Computed values

Task: estimate the PBEsol result for RbNaAg4Au2S4 (C2/m) (remark: doubtful: the cell and its end members may not have kept one structure).
Answer: mixing energy relative to RbAg2AuS2 and NaAg2AuS2 in the C2/m structure 5.393 meV/atom

Q: What does DD-RSH-CAM give for the Hf_Ge defect in Ge4Se3S (P-1) (crystallographic site 2i, (x, y, z) = (0.24, 0.62, 0.62)) (remark: further charges may be stable)?
A: The charge-state transition level (+2/+1) referenced to the VBM is 0.78 eV and the charge-state transition level (+2/+1) under the CBM is 0.67 eV.

Task: estimate the PET-OMat-S (machine-learned potential) result for CaAuCuSi2 (F222).
Answer: mean atomic volume 17.8 A^3/atom

Task: estimate the r2SCAN+U result for MnRhTeO6 (P-31c).
Answer: average frequency weighted by the Mn partial VDOS 185 cm⁻¹, average frequency weighted by the Rh partial VDOS 261 cm⁻¹, average frequency weighted by the Te partial VDOS 227 cm⁻¹ and average frequency weighted by the O partial VDOS 451 cm⁻¹

Q: What does HSE06 give for Fe3Nb(PO4)6 (R3)?
A: The calculated band gap in one spin channel is 3.99 eV.

Task: estimate the r2SCAN+U result for potassium vanadyl phosphate (P212121).
Answer: magnitude of e²qQ/h at the V site 8.14 MHz, maximum vanadium nuclear quadrupole resonance (NQR) frequency 1.74 MHz, Vzz at the P nucleus 1.38 ×10²¹ V/m² and asymmetry parameter of the electric field gradient at P 0.18

Q: What does r2SCAN+rVV10 give for an excess electron self-trapped as a small polaron in Ag2HgSnTe3S (Cm) (remark: no self-trapped carrier was found)?
A: The EST is 0.00 eV.

Task: estimate the r2SCAN result for CsGdP4O12 (P21/c) (at 600 K).
Answer: a-axis lattice thermal conductivity 0.78 W m⁻¹ K⁻¹, b-direction phonon thermal conductivity kph 0.87 W m⁻¹ K⁻¹ and lattice part of the thermal conductivity along c 1.1 W m⁻¹ K⁻¹